Computed values

mBJ gives Cs2CaCdP2 (P-4m2) (remark: doubtful) a directionally averaged hole effective mass (harmonic mean) of 1.182 m0.
HSE06 gives AgGaSe3Zn (Cm) (+1.5% axial strain along [010] at fixed cross-section) a calculated lowest direct bandgap of 1.063 eV, an energy difference ΔE with respect to the unstrained lattice of 1.494 meV per atom and a σ (uniaxial, tension positive) of 1.291 GPa.
r²SCAN predicts that Fe6GaSi (P4/mmm) has a net magnetization of 1.82 μB/atom.
PBEsol gives ZrNi2Si2 (I4/mmm) (+2.4% biaxial strain in the (001) plane, other dimensions held) a lowest optical phonon frequency at Γ (imaginary shown as negative) of 150.0 cm^-1.
r²SCAN, from the elastic constants predicts that Al4CoLa (Pmma) has a polycrystalline longitudinal sound velocity of 6.15 km/s, a polycrystalline transverse sound velocity of 3.74 km/s and a Debye temperature (T_D) derived from the elastic tensor of 465 K.
HSE06 gives Ca4AlGa3O10 (Fmm2) a volume per atom of 12.1 Å³ per atom.
r²SCAN+rVV10 predicts that RhRuSb6 (C2/m) has a d_NN(Ru–Sb) of 2.61 Å and a d_NN(Rh–Sb) of 2.63 Å.
r²SCAN gives substitutional gold on the mercury site in Ag2HgSe2SiTe2 (C2) (substitution level 1/4) a cell length a of 13.57 Å, a cell length b of 6.058 Å, a c of 6.054 Å, a mean distance between the dopant and its 4 nearest neighbours of 2.726 Å and a relative change in volume per atom of -1.079 %.
r²SCAN shifted to the HSE06 gap gives Ba2HfO2S2 (I4/mmm) a zero-frequency electronic refractive index of 2.21, a clamped-ion dielectric permittivity ε(∞) of 4.86, an index of refraction n for 589 nm light of 2.29, a static electronic birefringence of 0.084, an optical birefringence at 589 nm of 0.106 and an Abbe number of 20.
r²SCAN with HSE06 band edges gives Ta on Y's site in M'-YTaO4 (P2/c) (in the growth that favours it most) a defect formation energy at the valence band maximum (q = +2) of -6.75 eV, a defect formation energy at the valence band maximum (q = +1) of -2.75 eV, a defect formation energy at the valence band maximum (q = 0) of 2.05 eV, a defect formation energy at the valence band maximum (q = -1) of 6.99 eV, a defect formation energy at the valence band maximum (q = -2) of 12.07 eV and a defect formation energy at the valence band maximum (q = -3) of 17.61 eV.
r²SCAN+rVV10 gives AlSe4Te (P2/m) an EFG V_zz (Al) of 0.48 ×10²¹ V/m², a η of the EFG at Al of 0.07, an Al NQCC (absolute value) of 1.69 MHz, a max. NQR freq. (Al) of 0.507 MHz, an EFG V_zz (Te) of 7.52 ×10²¹ V/m² and a η of the EFG at Te of 0.60.
r²SCAN predicts that NNi6Y3 (Pmn21) has a calculated band gap E_g of 0.00 eV.